Calculated properties

monoclinic Sr3PoO6 (space group P2_1/c); r2SCAN; E above hull: 0.0 meV atom⁻¹; cohesive energy per atom: 4.79 eV/atom; calculated density: 5.98 g/cm³; energy of formation including the spin-orbit interaction: -2.258 eV/atom
tetragonal CsAmCl3 (space group P4/mbm); r²SCAN+rVV10; E above hull: 24 meV atom⁻¹; cohesive energy per atom: 3.93 eV/atom; calculated density: 4.71 g/cm³; energy of formation including the spin-orbit interaction: -2.420 eV/atom